DFT results

Crystal; Space group; Theory; Result
orthorhombic Ga4NiPdSc2; Amm2, no. 38; r²SCAN; "mean Bader charge (Sc) 1.57 e; mean Bader charge (Ni) -0.86 e; mean Bader charge (Pd) -1.29 e; mean Bader charge (Ga) -0.25 e"
aluminum(111) on platinum(111); -; r2SCAN+rVV10; "work of separation 5.39 J/m²; shortest distance across 2.53 Å; contact potential -1.77 eV"